Formula; Space group; Theory; Remark; Result
KBr(100)/Na3AgO2(001); -; r²SCAN+rVV10; -; "separation work 0.379 J/m2; shortest interfacial contact distance 2.68 angstrom; interface dipole 0.835 eV"
cobalt gallium oxide CoGaO3; P63/mmc; SCAN+rVV10; doubtful: it includes the strain energy of another functional's geometry; E_form -1.71 eV/atom
Ag2ZnGeS2Se2; Fmm2; r2SCAN; -; frequency of the lowest Γ-point optical mode (negative values denote imaginary frequencies) 37.34 1/cm
intermetallic Ti2TaMo2; R-3m; r2SCAN; -; μ_Ti 0.10 Bohr magnetons
C12H16Cu2N8; Fdd2; r²SCAN+rVV10; -; "NN C–H separation 1.08 angstrom; NN C–N separation 1.17 angstrom; NN Cu–C separation 1.83 angstrom"
Zn4MnOS4; Cm; r2SCAN; -; V/N 18.0 A^3/atom
LaRh6GeAs3; P-6m2; r2SCAN; -; ρ × λ (worst axis) 18.6 ×10⁻¹⁶ Ω m²
cerium plutonium sulfide Ce4PuS10; I4/m; r2SCAN; -; E_form -1.98 eV/atom